{"formula": "Cr3V2Si", "sg": "P2/m", "xc": "DFT (r2SCAN)", "M_tot [μB per formula unit]": 0.29}
{"formula": "Pt3Ni2Fe", "sg": "Cmmm", "xc": "DFT (r2SCAN)", "M_tot [μB per formula unit]": 6.27}
{"formula": "NiCa2Si", "sg": "R3m", "xc": "DFT (r2SCAN)", "M_tot [μB per formula unit]": 0.00}
{"formula": "CdSbBr", "sg": "P21/m", "xc": "rev-vdW-DF2", "M_tot [μB per formula unit]": 0.00}
{"formula": "Zr2PON", "sg": "P-3m1", "xc": "r2SCAN+rVV10", "M_tot [μB per formula unit]": 0.00}
{"formula": "CdRbCl3", "sg": "Pnma", "xc": "r2SCAN+rVV10", "M_tot [μB per formula unit]": 0.00}
{"formula": "NiPdCo2Pt4", "sg": "Amm2", "xc": "DFT (PBEsol)", "remark": "another spin order may be lower", "M_tot [μB per formula unit]": 6.31}
{"formula": "MnAg2Sr2O2Se2", "sg": "I4/mmm", "xc": "SOGGA11", "remark": "another spin order may be lower", "M_tot [μB per formula unit]": 4.55}
{"formula": "Mn5Co6Ga", "sg": "Cmmm", "xc": "vdW-DF-cx", "M_tot [μB per formula unit]": 20.00}
{"formula": "GaPdHf4", "sg": "P4/mcc", "xc": "DFT (r2SCAN)", "M_tot [μB per formula unit]": 0.00}
{"formula": "Ag2Au6Mn", "sg": "C2/m", "xc": "MS-B86bl", "M_tot [μB per formula unit]": 4.52}
{"formula": "NiPd5", "sg": "P4/mmm", "xc": "DFT (r2SCAN)", "M_tot [μB per formula unit]": 2.69}
{"formula": "BaSc2Se4", "sg": "Pmmn", "xc": "DFT (r2SCAN)", "M_tot [μB per formula unit]": 0.00}
{"formula": "SrS2", "sg": "I4/mcm", "xc": "r2SCAN+rVV10", "M_tot [μB per formula unit]": 0.00}
{"formula": "Sc2OsIn", "sg": "Fm-3m", "xc": "DFT-LDA", "M_tot [μB per formula unit]": 0.00}
{"formula": "PtI2", "sg": "Cmce", "xc": "DFT (r2SCAN)", "M_tot [μB per formula unit]": 0.00}
{"formula": "Sc2Mn2Fe2O9", "sg": "P21/c", "xc": "PBE+U", "M_tot [μB per formula unit]": 0.00}
{"formula": "CrS", "sg": "P63/mmc", "xc": "r2SCAN+SOC", "remark": "not the ground state", "M_tot [μB per formula unit]": 3.05}
{"formula": "Os3Ge7", "sg": "Im-3m", "xc": "DFT (r2SCAN)", "M_tot [μB per formula unit]": 0.00}
{"formula": "Ni3PdCr2P3", "sg": "Amm2", "xc": "HSEsol", "remark": "another spin order may be lower", "M_tot [μB per formula unit]": 5.38}
{"formula": "AuCo3", "sg": "Pm-3m", "xc": "DFT (r2SCAN)", "remark": "another spin order may be lower", "M_tot [μB per formula unit]": 5.82}
{"formula": "HfKAsTe", "sg": "R3m", "xc": "DFT (PBE)", "M_tot [μB per formula unit]": 0.00}
{"formula": "HeCoF3", "sg": "I41/a", "xc": "r2SCAN+U", "M_tot [μB per formula unit]": 0.00}
{"formula": "NbTaV2O8", "sg": "C2/m", "xc": "optB88-vdW", "remark": "another spin order may be lower", "M_tot [μB per formula unit]": 3.85}